Computed values

NiGe2P3 (#8) / r²SCAN / unit-cell volume 442.1 Å³ / number of formula units Z 4
CsAgBr2 (P4/nmm) / HSE06 / cell volume V (Z = 2) 296.6 Å³
KHBr2 (R-3m) / r2SCAN+D3(BJ) / conventional cell volume (hexagonal axes) 424.2 Å³ / number of formula units Z 3 / volume per atom 35.35 Å³
NaCaP (#216) / HSE06 / cell volume 309.8 Å³ / number of formula units Z 4
TlBiCl6 (#12) / optB86b-vdW / volume of the conventional unit cell 465.8 Å³ / number of atoms in the cell 16 / volume per atom 29.11 Å³
MnFePtNi (#47) / LDA (remark: doubtful) / unit-cell volume (4 atoms) 46.18 Å³
C5H7F2N5 (#62) / SevenNet-0+D3(BJ) (machine-learned potential) / volume of the conventional unit cell (76 atoms) 673.8 Å³
Ba4Ca2NdAgHf8O24 (#6) / r²SCAN / unit cell volume (Z = 1) 552.4 Å³ / volume per atom 13.81 Å³
BaCd4Ge2 (P42/mnm) / r²SCAN / unit-cell volume 341.6 Å³ / number of atoms in the cell 14 / volume per atom 24.40 Å³
Sc3CuZn3Si2 (P-62m) / PBEsol / volume of the unit cell 142.1 Å³ / number of formula units Z 1 / volume per atom 15.79 Å³
Tl2SrO4 (#227) / r2SCAN+rVV10 / cell volume (56 atoms) 921.8 Å³
CoAg2CuIn2 (P3m1) / PET-OMat-S (machine-learned potential) / unit cell volume (6 atoms) 101.8 Å³ / volume per atom 16.97 Å³